DFT-r2SCAN predicts that CrB-type AlZr in Cmcm, No. 63 has an electron-phonon coupling strength of 0.44, a relative contribution of the three lowest phonon branches to λ of 56 %, a superconducting critical temperature T$_{c}$ of 0.58 K, a T$_{c}$ (anisotropic) of 0.62 K, a McMillan superconducting critical temperature of 0.67 K and an Allen-Dynes superconducting critical temperature of 0.68 K. DFT-r2SCAN predicts that Ag$_{2}$F$_{7}$Zn$_{2}$ in Fd-3m, No. 227 has an unscreened free-carrier plasma energy ħω_p of 0.49 eV, a first (lowest) plasmon energy of 0.88 eV, a spectral width of the transmission window above the plasmon of 1.47 eV, a solar absorptivity of the opaque material of 91 %, a T$_{lum}$ (film thickness 10 nm) of 92 % and a ⟨ε$_{2}$^inter⟩ (800–2500 nm) of 0.88. DFT-HSE06 predicts that C$_{12}$H$_{8}$N$_{2}$O$_{7}$S in Cc, No. 9 has a theoretical band gap of 3.75 eV. r2SCAN+rVV10 predicts that Ba$_{2}$S$_{3}$Y in C2/m, No. 12 (at 300 K) (remark: metallic, and in good metals electrons carry most of the heat; the lattice part leaves out scattering by electrons, so may be too high) has a lattice thermal conductivity along the a axis within a single 100 nm grain of 3.6 W/(m·K), a phonon thermal conductivity in the b direction inside one 100 nm grain of 3.3 W/(m·K) and a lattice thermal conductivity along the c axis within a single 100 nm grain of 3.3 W/(m·K). DFT-r2SCAN gives Ir$_{3}$La$_{2}$P$_{4}$Ru in P-4m2, No. 115 a main component V$_{zz}$ of the EFG tensor at La of -0.95 ×10²¹ V/m², a lanthanum electric field gradient (EFG) asymmetry parameter of 0.81, a magnitude of the La quadrupole coupling constant of 4.72 MHz, a frequency of the uppermost La NQR line of 0.941 MHz, a main component V$_{zz}$ of the EFG tensor at Ru of -4.86 ×10²¹ V/m² and a ruthenium electric field gradient (EFG) asymmetry parameter of 0.00. DFT-r2SCAN predicts that silver nitrate in R3c, No. 161 has an energy above the convex hull of 0.0 meV/atom, a cohesive energy (E$_{coh}$) of 3.53 eV per atom and a ρ of 4.49 g/cm^3. Experimentally, AgNO3 (Pbca) has a density of 4.352 g/cm³ (given as specific gravity). DFT-r2SCAN predicts that tantalum monoxide in R-3m, No. 166 (at 8 GPa) (remark: without LO-TO splitting) has a highest Γ-point phonon frequency of 389 cm-1. OFR2 predicts that Au$_{3}$Pt$_{2}$ in R-3m, No. 166 has an average DOS within approximately ±0.2 eV of the Fermi level of 0.448 states/eV per atom. DFT-r2SCAN gives RuTi$_{2}$ in I4/mmm, No. 139 a cell volume per atom of 15.2 Å³ per atom. optB86b-vdW predicts that Bi replacing Sb (BiSb) in double perovskite Ba$_{2}$O$_{6}$SbSc (1 in 4) (remark: doubtful: it includes the strain energy of another functional's geometry) has a substitutional energy of 2.82 eV. r2SCAN+rVV10 predicts that the MgB$_{4}$(001)/BiCuS$_{2}$(001) interface has a work of separation (WoS) of 1.56 J/m2, a shortest film–substrate distance of 1.88 Å and a potential step due to the interface dipole of -0.768 eV. r2SCAN+rVV10 gives KPrS$_{4}$Si in P2$_{1}$, No. 4 an elastic modulus c$_{46}$ of -0.9 GPa. DFT-HSE06 predicts that SrCdH4F8 in F222 has a theoretical min. direct gap of 7.993 eV. PET-OMAD-S (machine-learned potential) predicts that BaCa$_{4}$Cd in P4/mmm, No. 123 (+1.5% biaxial strain in the (001) plane) has a lowest optical phonon frequency at Γ (imaginary shown as negative) of 37.66 cm-1. r2SCAN with HSE06 band edges gives a N-site vacancy (VN) in Ca$_{2}$N$_{3}$Nb in C2/c, No. 15 (site 8f at 0.14 0.44 0.06) (remark: further charges may be stable) a reorganisation energy λ for hole capture by a centre of charge +1 of 0.56 eV, an average vibrational quantum for hole capture by a center of charge +1 of 54 meV and a HR factor S, lower limit (h⁺ capture, charge state +1) of 10.3. DFT-r2SCAN gives Ir$_{2}$La$_{9}$Rh$_{4}$ in P-3c1, No. 165 a shortest La–Rh bond length of 2.88 Å and a shortest La–Ir bond length of 2.90 Å.